Task: estimate the r2SCAN result for AuBiK$_2$O$_4$ (space group P-1, no. 2).
Answer: net magnetic moment per formula unit 0.00 μB